Simulation summary

| Formula | Symmetry | Functional | Remark | Total spin moment per formula unit [μB] |
|---|---|---|---|---|
| InHgBa | Imm2 | r2SCAN | - | 0.00 |
| Zn2Cu3O5 | C2/m | r2SCAN | - | 0.00 |
| Zn2PN3 | Cmc2_1 | optB86b-vdW | - | 0.00 |
| Si5H8Cl4 | I-4 | r²SCAN+D4 | - | 0.00 |
| BaLiTeF | P4/nmm | r²SCAN+rVV10 | - | 0.00 |
| GaRuCoFe | F-43m | r2SCAN | - | 4.79 |
| RuNi2Ta2 | I4/mmm | r2SCAN | - | 0.00 |
| PdMn5S8 | C2/m | r2SCAN | the magnetic order is undecided | 0.00 |